tetragonal NbSb2 (I4/mcm, No. 140) was studied in r²SCAN, where its plasma frequency equals 3.99 eV, its rms Fermi velocity equals 4.64 ×10⁵ m/s, its resistivity times mean free path equals 15.5 ×10⁻¹⁶ Ω m², its lowest plasma frequency equals 3.57 eV, its highest plasma frequency equals 4.71 eV and its resistivity times mean free path along best axis equals 10.8 ×10⁻¹⁶ Ω m².

Within r²SCAN, tetragonal Zr4RhGe (I422, No. 97) is found to have a colour CIELAB (L*) of 80, a colour CIELAB (a*) of 5, a colour CIELAB (b*) of 5 and a colour CIELAB (C*) of 7.

monoclinic AlGe27C4 (Cm, No. 8) was studied in r²SCAN, where its density of states within about 0.4 eV of the Fermi level equals 0.111 states/eV per atom.

tetragonal MgRhPt2B (P4/mmm, No. 123) was studied in r²SCAN, where its nearest neighbours (Rh–B) equals 2.05 Å, its nearest neighbours (Pt–B) equals 2.08 Å and its nearest neighbours (Mg–Pt) equals 2.92 Å.

Within PBEsol+DMFT, monoclinic TiZrVTe6 (Cm, No. 8) (same cell size and shape as HfZrVTe6) is found to have a largest lasting moment of a d shell in the paramagnet of 1.871 μB, a largest instantaneous moment of a d shell of 2.445 μB and a mass enhancement of the quasiparticles of 2.619.

Within r²SCAN, tetragonal YCuGa3 (I4mm, No. 107) is found to have an electrons per atom (filled shells, Ga 4p) of 2.3 and a band centre from the Fermi level (filled shells, Ga 4p) of -3.62 eV.

Hole carriers in monoclinic GaAlO3 was studied in HSE06 + spin-orbit coupling, where its Seebeck coefficient at 600 K (doping 1e+18 per cm³) equals 796 μV/K, its Seebeck coefficient at 600 K (doping 1e+19 per cm³) equals 597 μV/K, its Seebeck coefficient at 600 K (doping 1e+20 per cm³) equals 399 μV/K and its Seebeck coefficient at 600 K (doping 1e+21 per cm³) equals 204 μV/K.

tetragonal FePt5As (P4/mmm, No. 123) was studied in r²SCAN, where its bulk modulus equals 218 GPa.

In experiments on MnSe2 (Pa-3), the linear thermal expansion coefficient is 20 10⁻⁶/K (pyrite, 346 to 795 K, lattice constant vs temperature). Within r²SCAN, pyrite-type MnSe2 (Pa-3) is found to have a mean linear thermal expansion at 300 K in the full quasi-harmonic approximation by r2SCAN of 13.2 10⁻⁶/K and a share of the positive part of the expansion at 300 K that modes with a negative Grüneisen parameter cancel, by r2SCAN of 0.00 %.

A substitutional oxygen impurity at the sulfur site (O_S) in monoclinic NbS4 (C2/c, No. 15) (8f site at (0.23, 0.31, 0.76), most favorable growth conditions for the defect) was studied in r²SCAN+rVV10 with HSE06 band edges (remark: further charges may be stable), where its formation energy with Fermi level in mid gap equals 1.60 eV.

cubic TmBi (Fm-3m, No. 225) was studied in r²SCAN, where its electron phonon coupling lambda equals 0.10, its three lowest branches share of lambda equals 25 %, its superconducting temperature without 4f moments equals 0.00 K, its superconducting temperature anisotropic without 4f moments equals 0.00 K, its Sommerfeld coefficient with phonon enhancement equals 0.58 mJ/(K² mol of formula units) and its states of both spins at Fermi level equals 0.11 per eV per atom.

orthorhombic Y2InSi2 (Pbam, No. 55) was studied in r²SCAN, where its absorption of a small sphere in water (400 to 700 nm) equals 13 μm²/μm³ and its absorption of a small sphere in water (700 to 1350 nm) equals 4.7 μm²/μm³.

Within LDA, monoclinic Cd2La2CuAgP4 (Cm, No. 8) (same cell size and shape as Mg2La2CuAgP4) is found to have a calculated band gap of 0.34 eV.

Within r²SCAN, CsTlTi2O5 (P21/c) is found to have a density of 5.20 g/cm³, an energy above competing phases of 30 meV/atom and a cohesive energy of 5.60 eV/atom.

Within GGA-PBEsol, the (11-20) surface of NbAuAl (P63/mmc) (6.6 Å film) is found to have a surface energy of 1.77 J/m².

Y6As3PSe2 (C2/m) was studied in r²SCAN, where its field gradient Vzz (P) equals -0.42 ×10²¹ V/m², its field gradient's asymmetry (P) equals 0.75, its field gradient Vzz (Se) equals -1.12 ×10²¹ V/m² and its field gradient's asymmetry (Se) equals 0.27.

Within r²SCAN, tetragonal V5Mo3 (P4/mmm, No. 123) is found to have a permittivity at 633 nm (ε1) of -1.8 and a permittivity at 633 nm (ε2) of 29.

Within r²SCAN+rVV10 with HSE06 band edges, an indium monovacancy (V_In) in luzonite-type In3GaAs4 (P-43m, No. 215) (at the defect's most favorable μ limit) (remark: further charges may be stable) is found to have a formation energy with Fermi level at valence band top (charge +3) of 2.26 eV, a formation energy with Fermi level at valence band top (charge +2) of 2.41 eV, a formation energy with Fermi level at valence band top (charge +1) of 2.08 eV, a formation energy with Fermi level at valence band top (charge -1) of 3.57 eV, a formation energy with Fermi level at valence band top (charge -2) of 3.94 eV and a formation energy with Fermi level at valence band top (charge -3) of 4.34 eV.

Within HSE, orthorhombic Y2TiSnO7 (Imma, No. 74) is found to have a calculated least direct gap of 4.83 eV, a calculated band gap with spin-orbit coupling of 4.61 eV and a calculated least direct gap with spin-orbit coupling of 4.83 eV.

Within PBEsol+SOC, rhombohedral BaPdH6 (R-3m, No. 166) is found to have a mean electron mass of 0.36 electron masses.

Fd-3m Si(110) on R-3m RbTbSe2(10-14) was studied in r²SCAN+rVV10 with HSE06 band edges (remark: 4f levels left out), where its valence offset (film less substrate) equals 1.09 eV and its conduction offset (film less substrate) equals -0.337 eV.

rock-salt CdS (under biaxial strain of -1% in the (110) plane) was studied in GGA-PBEsol, where its lowest optical phonon at the zone centre (negative if imaginary) equals 140.5 cm⁻¹.

Within vdW-DF-C09, hexagonal CaCu3B (P-6m2, No. 187) is found to have an energy of formation of 0.16 eV per atom.

Within r²SCAN, monoclinic Hf4Mn3Ni (P2/m, No. 10) is found to have a field gradient Vzz (Ni) of 1.55 ×10²¹ V/m², a field gradient's asymmetry (Ni) of 0.21, a quadrupole coupling size (Ni) of 6.09 MHz and a highest NQR line (Ni) of 3.07 MHz.